r2SCAN+rVV10 gives L12-ordered Mn3Ir a cell volume V (Z = 1) of 54.84 Å³.
LDA gives Zn3Al [P-6m2] a cell volume V of 57.67 Å³ and a number of formula units Z of 1.
r2SCAN gives Fe3Pt2Ni [C2/m] a cell volume V (Z = 2) of 158.1 Å³.
r2SCAN predicts that KPb5AlO12 [C2/m] has a cell volume V (Z = 4) of 1157 Å³.
r2SCAN predicts that CaRhBi2 [P4/nmm, #129] has a cell volume V of 205.4 Å³, a number of formula units Z of 2 and a volume per atom of 25.68 Å³.
TM predicts that ZrO2 [P42/nmc, #137] has a cell volume V (6 atoms) of 68.00 Å³ and a volume per atom of 11.33 Å³.
PBEsol predicts that Mg3Y6Cu2Ni [Cmmm, #65] has a cell volume V of 558.7 Å³, a number of formula units Z of 2 and a volume per atom of 23.28 Å³.
r2SCAN+SOC gives Sc4GaPS2 [P2/m, #10] a cell volume V of 150.7 Å³ and a number of atoms in the cell of 8.
r2SCAN predicts that GaAlAs2 [P3m1, #156] has a cell volume V of 273.8 Å³ and a number of formula units Z of 3.
r2SCAN predicts that ZrTiAg4 [P4/mmm] has a cell volume V (6 atoms) of 107.9 Å³ and a volume per atom of 17.98 Å³.
vdW-DF2 predicts that Y3Cu2Au [P4/mmm, #123] has a cell volume V of 140.0 Å³, a number of formula units Z of 1 and a volume per atom of 23.33 Å³.
PBEsol gives SnSi3 [R3m] a cell volume V (hexagonal axes) of 279.6 Å³, a number of atoms in the cell of 12 and a volume per atom of 23.30 Å³.
r2SCAN predicts that rock-salt NbC [Fm-3m] has a cell volume V (8 atoms) of 90.05 Å³.
LDA predicts that Ni2P [Fm-3m] has a cell volume V of 135.6 Å³ and a number of atoms in the cell of 12.
PBEsol gives Ti4AlGeC2 [P-6m2, #187] a cell volume V of 106.4 Å³ and a number of atoms in the cell of 8.
MACE-MPA-0 (machine-learned potential) gives Mg4IrCuGe2 [P-6m2, #187] a cell volume V of 140.2 Å³ and a number of atoms in the cell of 8.
r2SCAN gives CsNa2BiSe4 [I-42m, #121] a cell volume V (16 atoms) of 557.8 Å³.
PET-OMAD-S (machine-learned potential) gives WGeC2 [P3m1, #156] a cell volume V of 49.66 Å³ and a number of formula units Z of 1.
WC predicts that CaCd2As2 [P-3m1, #164] has a cell volume V of 118.0 Å³ and a number of formula units Z of 1.
PBEsol predicts that CuInO2 [P3m1, #156] has a cell volume V (Z = 1) of 54.55 Å³.
r2SCAN gives gittinsite (CaZrSi2O7) a cell volume V of 273.2 Å³ and a number of formula units Z of 2.
r2SCAN+rVV10 gives TlLaSe2 [R-3m, #166] a cell volume V (hexagonal axes) of 380.3 Å³ and a number of atoms in the cell of 12.
MACE-MPA-0 (machine-learned potential) gives Hf2ZrVO8 [Cmmm, #65] a cell volume V of 296.3 Å³ and a number of atoms in the cell of 24.
SevenNet-0 (machine-learned potential) gives TlYS2 [R3m, #160] a cell volume V (hexagonal axes, 12 atoms) of 322.8 Å³.